Simulation summary

| compound | space group | method | result |
|---|---|---|---|
| GeH | P-3m1 | r²SCAN+rVV10 | crystal density 3.57 g/cm3; energy of cohesion 3.09 eV atom⁻¹ |
| TaMo3N4 | P-6m2 | WC | calculated energy band gap 0.00 eV |